DFT (r2SCAN) run on RbSbF5 (space group #1) finished: theoretical energy band gap = 3.8 eV
DFT (r2SCAN) run on LaCu2Au4 (space group P21/c) finished: formation energy from the elements = -0.5 eV per atom